DFT results

Formula, Symmetry, Method, Cell volume V (hexagonal axes) [Å³], Number of formula units Z
rhombohedral Cu6InAuS4, "R-3, no. 148", PET-OMat-S (machine-learned potential), 603.6, 3